First-principles data

1. CuGa3As2Te2 in P-4m2, (001) surface plane: HSE06, as a correction to r2SCAN+rVV10 surface IP (HSE06) 4.78 eV, HSE06 electron affinity of the most stable surface 3.70 eV
2. Rb4AsBr3 in P21, (001) surface plane: HSE06, as a correction to r2SCAN+rVV10 (remark: from the mean of two faces 0.6 eV apart; about 0.4 eV more on a face of like energy) surface IP (HSE06) 2.46 eV, surface HSE06 electron affinity 1.13 eV
3. Ga4Se3S in P63mc, (0001) surface plane: HSE06, as a correction to r2SCAN+rVV10 (remark: from the mean of two unlike faces) surface IP (HSE06) 5.55 eV, HSE06 electron affinity of the most stable surface 3.77 eV
4. Ta2WO8 in Cmcm, (100) surface plane: HSE06, as a correction to r2SCAN+rVV10 surface IP (HSE06) 8.13 eV, HSE06 electron affinity of the most stable surface 4.95 eV